zirconium zinc carbide Zr8ZnC4 [#87] by r²SCAN => average imaginary part of the interband relative permittivity (800–2500 nm) 32
yttrium gold telluride YAuTe2 [#8] by r2SCAN+rVV10 => V/N 29.9 Å³ per atom
Ca3LaPt4 [P4/mmm] by r²SCAN => C11 124 GPa, C12 62.7 GPa, C13 58.5 GPa, C33 121 GPa, C44 29.8 GPa, C66 32.0 GPa
gadolinium chromium iridium oxide GdCrIrO6 [#163] by r2SCAN+U => V/N 12.3 Å³ per atom
C3H10N2O5 [#33] by HSE06 => calculated E_g (direct) 5.83 eV, calculated band gap with SOC 5.82 eV
Be2Cd2STe3 [Pmm2] by PBEsol => wavenumber of the lowest-lying optical phonon at the Brillouin zone centre (negative if imaginary) 27.95 cm⁻¹
magnesium palladium platinum boride MgPdPt2B [#123] by r²SCAN => principal EFG component V_zz at the Mg site -0.31 ×10²¹ V/m², (V_xx − V_yy)/V_zz at the Mg site 0.00, magnitude of the Mg quadrupole coupling constant 1.49 MHz, highest nuclear quadrupole resonance frequency of magnesium 0.447 MHz, (V_xx − V_yy)/V_zz at the Pd site 0.00
ordered CaMgGe0.5Si0.5 [#99], Si vacancy defect (Vac_Si) by DD-RSH-CAM (remark: further charges may be stable) => (+2/+1) defect level above the top of the valence band 0.34 eV, (+2/+1) defect level below the bottom of the conduction band 0.04 eV, (+1/0) defect level above the top of the valence band 0.38 eV, (+1/0) defect level below the bottom of the conduction band 0.01 eV